Calculated properties

r2SCAN+rVV10 gives Ta₂AgTe₄ in Pm a convex hull distance ΔE_hull of 24 meV per atom, a cohesion energy of 4.61 eV per atom, a D(EF) of 0.39 per eV per atom, a bare linear specific-heat coefficient γb of 6.37 mJ/(mol K²), a theoretical density of 9.06 g/cm3 and a ΔEf with SOC of -0.340 eV per atom.
DFT-r2SCAN gives Zn₃Ir in P6₃/mmc a convex hull distance ΔE_hull of 42 meV per atom, a cohesion energy of 3.12 eV per atom, a D(EF) of 0.34 per eV per atom, a bare linear specific-heat coefficient γb of 3.20 mJ/(mol K²), a theoretical density of 11.84 g/cm3 and a ΔEf with SOC of -0.219 eV per atom.
DFT-r2SCAN predicts that GaZn₅Ir₂ in Immm has a convex hull distance ΔE_hull of 75 meV per atom, a cohesion energy of 3.30 eV per atom, a D(EF) of 0.27 per eV per atom, a bare linear specific-heat coefficient γb of 5.12 mJ/(mol K²), a theoretical density of 10.41 g/cm3 and a ΔEf with SOC of -0.230 eV per atom.
DFT-r2SCAN predicts that CrAg₃S₄ in Pmn2₁ has a convex hull distance ΔE_hull of 119 meV per atom, a cohesion energy of 3.29 eV per atom, a D(EF) of 0.45 per eV per atom, a bare linear specific-heat coefficient γb of 8.40 mJ/(mol K²) and a theoretical density of 4.82 g/cm3.